{"formula": "As3BiGa4", "sg": "Amm2", "xc": "r2SCAN+rVV10", "axial thermal expansivity (1/a)(da/dT) at 300 K [×10⁻⁶ K⁻¹]": 6.0, "coefficient of linear thermal expansion (CLTE) parallel to b at 300 K [×10⁻⁶ K⁻¹]": 6.5, "axial thermal expansivity αc at 300 K [×10⁻⁶ K⁻¹]": 7.4}
{"formula": "hexagonal delafossite CuO2Sc", "xc": "DFT-r2SCAN", "axial thermal expansivity (1/a)(da/dT) at 300 K [×10⁻⁶ K⁻¹]": 6.2, "coefficient of linear thermal expansion (CLTE) parallel to b at 300 K [×10⁻⁶ K⁻¹]": 6.2, "axial thermal expansivity αc at 300 K [×10⁻⁶ K⁻¹]": -0.7}
{"formula": "Ca2Cu3O5", "sg": "Cmmm", "xc": "DFT-r2SCAN", "axial thermal expansivity (1/a)(da/dT) at 300 K [×10⁻⁶ K⁻¹]": 8.7, "coefficient of linear thermal expansion (CLTE) parallel to b at 300 K [×10⁻⁶ K⁻¹]": 5.2, "axial thermal expansivity αc at 300 K [×10⁻⁶ K⁻¹]": 26.0}
{"formula": "Ni5Y", "sg": "P6/mmm", "xc": "DFT-r2SCAN", "axial thermal expansivity (1/a)(da/dT) at 300 K [×10⁻⁶ K⁻¹]": 12.3, "coefficient of linear thermal expansion (CLTE) parallel to b at 300 K [×10⁻⁶ K⁻¹]": 12.3, "axial thermal expansivity αc at 300 K [×10⁻⁶ K⁻¹]": 7.4}
{"formula": "SZr", "sg": "P4/nmm", "xc": "DFT-r2SCAN", "axial thermal expansivity (1/a)(da/dT) at 300 K [×10⁻⁶ K⁻¹]": 17.5, "coefficient of linear thermal expansion (CLTE) parallel to b at 300 K [×10⁻⁶ K⁻¹]": 17.5, "axial thermal expansivity αc at 300 K [×10⁻⁶ K⁻¹]": 1.6}
{"formula": "InAlN2", "sg": "Pna21", "xc": "DFT-r2SCAN", "axial thermal expansivity (1/a)(da/dT) at 300 K [×10⁻⁶ K⁻¹]": 3.7, "coefficient of linear thermal expansion (CLTE) parallel to b at 300 K [×10⁻⁶ K⁻¹]": 4.2, "axial thermal expansivity αc at 300 K [×10⁻⁶ K⁻¹]": 3.0}
{"formula": "Ba2MoO5", "sg": "Pna21", "xc": "DFT-r2SCAN", "axial thermal expansivity (1/a)(da/dT) at 300 K [×10⁻⁶ K⁻¹]": 25.0, "coefficient of linear thermal expansion (CLTE) parallel to b at 300 K [×10⁻⁶ K⁻¹]": 5.0, "axial thermal expansivity αc at 300 K [×10⁻⁶ K⁻¹]": 16.5}
{"formula": "johannsenite (CaMnO6Si2)", "xc": "r2SCAN+U", "axial thermal expansivity (1/a)(da/dT) at 300 K [×10⁻⁶ K⁻¹]": 5.5, "coefficient of linear thermal expansion (CLTE) parallel to b at 300 K [×10⁻⁶ K⁻¹]": 17.4, "axial thermal expansivity αc at 300 K [×10⁻⁶ K⁻¹]": 4.9}